| Crystal | Symmetry | Case | Theory | Result | experiment |
|---|---|---|---|---|---|
| wurtzite AlP | P63mc | at 300 K | DFT (r2SCAN) | lattice thermal conductivity (k_L) 96 W/mK; κ_lat without phonon-isotope scattering 96 W/mK; lattice thermal conductivity at a grain size of 100 nm 33 W/mK; phonon thermal diffusivity D_ph 58 mm²/s; volumetric heat capacity at constant volume 1.66 MJ/(m³ K); heat-capacity-weighted phonon–phonon linewidth in per cent of frequency 0.29 | AlP (zincblende, F-43m): thermal conductivity = 0.9 W/(cm K) |
| GeHf3O8 | P-43m | at 300 K | DFT (r2SCAN) | lattice thermal conductivity (k_L) 6.8 W/mK; κ_lat without phonon-isotope scattering 6.8 W/mK; lattice thermal conductivity at a grain size of 100 nm 4.5 W/mK; phonon thermal diffusivity D_ph 2.4 mm²/s; volumetric heat capacity at constant volume 2.86 MJ/(m³ K); heat-capacity-weighted phonon–phonon linewidth in per cent of frequency 2.2 | - |
| CuGe4O12Yb2 | P-1 | at 600 K | DFT (r2SCAN) | lattice thermal conductivity (k_L) 2.3 W/mK; κ_lat without phonon-isotope scattering 2.3 W/mK; lattice thermal conductivity at a grain size of 100 nm 1.9 W/mK; phonon thermal diffusivity D_ph 0.77 mm²/s; volumetric heat capacity at constant volume 2.92 MJ/(m³ K); heat-capacity-weighted phonon–phonon linewidth in per cent of frequency 4.4 | - |
| AlSbSr2Te5 | Cmc21 | at 300 K | r²SCAN+rVV10 | lattice thermal conductivity (k_L) 0.94 W/mK; κ_lat without phonon-isotope scattering 0.94 W/mK; lattice thermal conductivity at a grain size of 100 nm 0.80 W/mK; phonon thermal diffusivity D_ph 0.77 mm²/s; volumetric heat capacity at constant volume 1.21 MJ/(m³ K); heat-capacity-weighted phonon–phonon linewidth in per cent of frequency 2.3 | - |
| zinc selenite | Pbca | at 300 K | DFT (r2SCAN) | lattice thermal conductivity (k_L) 2.4 W/mK; κ_lat without phonon-isotope scattering 2.5 W/mK; lattice thermal conductivity at a grain size of 100 nm 1.9 W/mK; phonon thermal diffusivity D_ph 1.0 mm²/s; volumetric heat capacity at constant volume 2.36 MJ/(m³ K); heat-capacity-weighted phonon–phonon linewidth in per cent of frequency 3.1 | - |
| Al2As2Sr | R-3m | at 300 K | r²SCAN+rVV10 | phononic part of the thermal conductivity for heat flow along the crystallographic a axis 13 W/mK; lattice thermal conductivity along the b axis 13 W/mK; κ_ph ∥ c 11 W/mK | - |
| InGa2N3 | Cc | at 300 K | DFT (r2SCAN) | phononic part of the thermal conductivity for heat flow along the crystallographic a axis 68 W/mK; lattice thermal conductivity along the b axis 60 W/mK; κ_ph ∥ c 67 W/mK | - |
| LaVO4 | I41/a | at 600 K | DFT (r2SCAN) | phononic part of the thermal conductivity for heat flow along the crystallographic a axis 2.9 W/mK; lattice thermal conductivity along the b axis 2.9 W/mK; κ_ph ∥ c 2.3 W/mK | - |